DFT results

When a-B$_{0.6}$Lu$_{0.4}$O$_{1.09}$N$_{0.27}$ on top of SiGe is calculated with DFT-r2SCAN (remark: a learned potential made the glass; this method failed its lab check), the insulator density is 5.568 g/cm³ and the insulator's optical permittivity is 3.117.